[r2SCAN+rVV10] monoclinic CrPTeS3 (No. 12): ⟨V_Bader⟩(Cr) = 10.5 Å³, ⟨V_Bader⟩(P) = 12.6 Å³, ⟨V_Bader⟩(Te) = 33.9 Å³, ⟨V_Bader⟩(S) = 27.6 Å³